Simulation summary

crystal  case  method  calculated band gap by DD-RSH-CAM [eV]
sodalite-type Ca4Al6O13  atoms: as cut  DD-RSH-CAM  7.98